Simulation summary

compound & space group & theory & Vzz(Hf) [×10²¹ V/m²] & electric field gradient asymmetry η at the hafnium nucleus & absolute value of the nuclear quadrupole coupling constant of hafnium [MHz] & highest pure quadrupole resonance frequency of hafnium [MHz] & Vzz(Ti) [×10²¹ V/m²] & electric field gradient asymmetry η at the titanium nucleus \\
\hline
HfTiAs2 & R3m, rhombohedral & r2SCAN & -4.15 & 0.00 & 338 & 72.4 & -1.50 & 0.00 \\